First-principles data

crystal; symmetry; case; theory; mean atomic volume [Å³/atom]
CuMo₃; P2/m, no. 10; -; GGA-PBEsol; 14.5
SnCu₂Ni₅; I4/mmm, no. 139; -; r²SCAN; 11.7
AuInCr4S8; F-43m; -; r²SCAN; 19.0
Ga₂Zn₄Y; Cmmm, no. 65; -; r²SCAN; 16.9
Sn₂Fe₂Ag₄Se₇S; Pm, no. 6; 2 GPa; r²SCAN; 24.9
RhTi₂; I4/mmm, no. 139; 10 GPa; r2SCAN+SOC; 14.4
NaOsO3; Pnma; -; DFT-LDA; 10.4
SnCl₃; C2/m, no. 12; -; rVV10; 33.4